First-principles data

DFT (r2SCAN) predicts that Cs3GeF7 (#127) has an isochoric heat capacity (50 K) of 103 J/(mol K), an isochoric heat capacity (100 K) of 156 J/(mol K), an isochoric heat capacity (200 K) of 213 J/(mol K), an isochoric heat capacity (298 K) of 239 J/(mol K), an isochoric heat capacity (600 K) of 264 J/(mol K) and an isochoric heat capacity (1000 K) of 271 J/(mol K).
DFT (r2SCAN) predicts that NiIrO4 (I41md) has an energy above hull of 0.0 meV/atom, a cohesive energy of 4.82 eV/atom, a states at Fermi level of 0.32 per eV per atom, an unenhanced Sommerfeld coefficient of 4.50 mJ/(mol K²), a density of 8.81 g/cm³ and a formation energy with spin-orbit coupling of -0.981 eV/atom.